Calculations on La2CoGaO6 [R-3] with r2SCAN+U yield a formation energy per atom of -2.80 eV per atom.
Calculations on MgNiRh2B [P4/mmm] with r2SCAN + spin-orbit coupling yield a local orbital moment on Ni for spin quantisation along the c axis of 0.037 μ_B.
With r2SCAN+U, we obtain for Tl3NpI2Br6 [C2/m] a ⟨q_Bader⟩(Tl) of 0.71 e, a ⟨q_Bader⟩(Np) of 2.17 e, a ⟨q_Bader⟩(I) of -0.36 e and a ⟨q_Bader⟩(Br) of -0.59 e.
Calculations on Ag2ZnMnO4 [P2/c] with r2SCAN+U yield a cell volume per atom of 12.0 Å³/atom.
Calculations on BaAg2SnGe [I4mm] with DFT-r2SCAN yield a zz component of the Ba electric-field-gradient tensor in its principal axis system of 2.57 ×10²¹ V/m², a η of the EFG at Ba of 0.00, a magnitude of C_Q(Ba) of 14.7 MHz, a highest NQR transition frequency for Ba of 7.35 MHz, a zz component of the Ag electric-field-gradient tensor in its principal axis system of 1.89 ×10²¹ V/m² and a η of the EFG at Ag of 0.60.
Calculations on Hf2AsTe2 [R-3m] with r2SCAN+rVV10 yield a ⟨q_Bader⟩(Hf) of 1.73 e, a ⟨q_Bader⟩(As) of -1.77 e and a ⟨q_Bader⟩(Te) of -0.85 e.
Calculations on glassy Ta2O5–SiO2 (53.8 mol% Ta2O5, 46.2 mol% SiO2) with r2SCAN+rVV10 (remark: a learned potential made the glass; this method failed its lab check; its conductivities tend to be low) yield an Allen–Feldman thermal conductivity κ_AF at room temperature of 0.646 W m-1 K-1 and a thermal diffusivity κ/(ρc) at room temperature of 0.318 mm²/s.
With HSE06 + spin-orbit coupling, we obtain for n-type conduction in bismuth telluride (Bi2Te3) [C2/m] a max. power factor/τ (T = 300 K) of 6.9 ×10¹⁰ W/(m K² s), a max. power factor/τ (T = 600 K) of 15 ×10¹⁰ W/(m K² s) and a max. power factor/τ (T = 900 K) of 18 ×10¹⁰ W/(m K² s).
Calculations on YSi2(101) (I41/amd)/Bi2Te3(0001) (R-3m) with r2SCAN+rVV10 yield a shortest nearest-neighbour distance across the interface of 2.95 Å.
Calculations on ZnIn4P4S [R3m] with r2SCAN+rVV10 yield a vibrational free energy F_vib at T = 50 K of 37 meV per atom, a vibrational free energy F_vib at T = 100 K of 33 meV per atom, a vibrational free energy F_vib at T = 200 K of 15 meV per atom, a vibrational free energy F_vib at T = 298 K of -13 meV per atom, a vibrational free energy F_vib at T = 600 K of -142 meV per atom and a vibrational free energy F_vib at T = 1000 K of -370 meV per atom.
With r2SCAN+rVV10, we obtain for Mo0.5W0.5Te2 on PtSTe an E_bind of 15.84 meV Å⁻², an interlayer distance d of 3.895 Å and an interfacial dipole of -0.061 eV.
Calculations on type-IV clathrate silicon [P6/mmm] (T = 300 K) with DFT-r2SCAN yield a cubic anharmonic force as a percentage of the harmonic force at classical thermal displacements of 15, a percent of heat-carrying phonon scattering due to four-phonon processes of 5 and a coherence contribution to lattice thermal conductivity in percent of 1.
With DFT-r2SCAN, we obtain for CsRbGeBr4 [I4mm] (+2% biaxial strain in the (110) plane, other dimensions held) a lowest zone-centre optic mode frequency (negative when imaginary) of -84.23 cm-1, a ⟨ε_∞⟩ of 4.350 and a n_avg (long-wavelength limit, mean over directions) of 2.086.
Calculations on AgAu2Zn [Imm2] with DFT-r2SCAN yield a zz component of the Ag electric-field-gradient tensor in its principal axis system of 2.55 ×10²¹ V/m², a η of the EFG at Ag of 0.82, a zz component of the Zn electric-field-gradient tensor in its principal axis system of -1.09 ×10²¹ V/m², a η of the EFG at Zn of 0.62, a magnitude of C_Q(Zn) of 3.23 MHz and a highest NQR transition frequency for Zn of 0.910 MHz.
With DFT-r2SCAN, we obtain for Hf3V2Al6 [Pmmn] a max. atomic-sphere spin moment m_s of 1.46 μ_B, an average spin splitting within 1 eV below the valence band maximum of 0.039 eV, a mean spin splitting ⟨ΔE_s⟩ of the empty bands (lowest 1 eV) of 0.064 eV, a largest transport spin polarization of 9 % and a relative energy of the lowest-lying non-altermagnetic spin structure (lowest altermagnet taken as zero) of 11 meV per magnetic atom.
With DFT (LDA), we obtain for Sn2CSi5 [P-42m] a density of states within about 0.2 eV of the Fermi energy of 0.332 states/eV per atom.
With DFT-r2SCAN, we obtain for TiTa2Nb [P4/mmm] a magnitude of C_Q(Ta) of 711 MHz, a highest NQR transition frequency for Ta of 146 MHz, a zz component of the Nb electric-field-gradient tensor in its principal axis system of -1.84 ×10²¹ V/m², a η of the EFG at Nb of 0.59, a magnitude of C_Q(Nb) of 14.2 MHz and a highest NQR transition frequency for Nb of 2.30 MHz.
Calculations on the O vacancy (VO) in MgPd2PtO6 [Cmmm] (lattice site 8p, (x, y, z) = (0.21, 0.37, 0)) with r2SCAN with HSE06 band edges yield an emission FWHM at room temperature for electron capture in charge state 0 of 0.20 eV.
With r2SCAN+U, we obtain for EuIrP [P213] a ⟨μ_spin(Eu)⟩ including induced moments of 7 μ_B.
With DFT-r2SCAN, we obtain for As in place of Si at the interface of PdSi(001) on Si(111) (1.3×10¹⁴ per cm²) (remark: an idealized interface; this method failed its lab check) a site energy w.r.t. the main interface site (substitutional, bulk-like Si) of 0.62 eV, a substitutional dopant energy in the sixth silicon atomic layer from the interface, referenced to the primary interface site of 0.51 eV, a solute energy relative to the main interface site (Si site, third atomic layer on the Si side) of 0.31 eV, a ΔE (substituting for Si in Si atomic layer 2, relative to the main interface site) of 0.12 eV, an energy with respect to the main interfacial site when replacing Si in the first atomic layer of silicon of 0.11 eV and an impurity energy on the Si sublattice in the first atomic plane of PdSi, referenced to the principal interfacial site of 0.00 eV.
Calculations on SrYAuTe3 [P21/m] with r2SCAN+rVV10 yield a bulk elastic modulus of 40 GPa.
Calculations on the (010) surface of calcium titanate (CaTiO3) [Cmcm] (top layer O, then Ti2O2, from the bulk band edges) with DFT-HSE06 yield a surface ionisation energy of 7.36 eV.
Calculations on BaCu(CO3)F2 [P63/m] with r2SCAN+U yield a T_Curie of 5.0 K, a mean-field ordering temperature of 8.0 K, a Curie-Weiss temperature θ_CW of 8.0 K, a spin-wave bandwidth of 6.1 meV, a spin-wave stiffness coefficient of 9.5 meV Å² and an exchange stiffness of 0.04 pJ/m.
With DFT-HSE06, we obtain for rucklidgeite (PbBi2Te4) [R-3m] a computed smallest valence-to-conduction band separation at the same k-point of 0.94 eV.
Calculations on Rb2GeO3 [P21/c] with DFT-r2SCAN yield a Bader volume averaged over Rb sites of 26.8 Å3, a Bader volume averaged over Ge sites of 8.5 Å3 and a Bader volume averaged over O sites of 18.7 Å3.
Calculations on NbCrCo [Amm2] with DFT-r2SCAN yield a ⟨q_Bader⟩(Nb) of 0.84 e, a ⟨q_Bader⟩(Cr) of -0.08 e and a ⟨q_Bader⟩(Co) of -0.75 e.
With a dielectric-dependent hybrid + spin-orbit coupling, we obtain for the β-(Al0.125Ga0.875)2O3–β-Ga2O3 heterointerface grown on β-AlIn0.25Ga0.75O3(010) (remark: this method failed a lab check: barrier for holes) a VBO (β-(Al0.125Ga0.875)2O3 − β-Ga2O3) of 0.031 eV.
Calculations on YRuCu [Imma] with DFT-r2SCAN yield a bare conduction-electron plasma energy E_p of 4.27 eV, a lowest of the three principal unscreened plasma energies of 3.48 eV, a first (lowest) plasmon energy of 13.30 eV, a plasmonic figure of merit −ε′/ε″ at 633 nm of 0.11, an opaque-surface solar absorptance α_sol of 38 % and a light transmittance τ_v of a 10 nm layer of 18 %.
With DFT-r2SCAN, we obtain for L12 yttrium trialuminide (elements: metals) a minimum site-exchange energy of two unlike atoms of 3.49 eV.
With evGW0@PBEsol, we obtain for LiNCO [R-3] a computed bandgap energy of 8.62 eV.
With DFT-r2SCAN, we obtain for TiTa3CoOs3Sb4 [R3m] a total magnetic moment per atom of 0.00 Bohr magnetons per atom.
Calculations on TaV3C4 [Pm-3m] with DFT-PBEsol yield a longitudinal sound speed in the polycrystalline material of 8.659 km/s, a shear sound speed (polycrystalline) of 5.218 km/s and a θ_D from elastic constants of 813.7 K.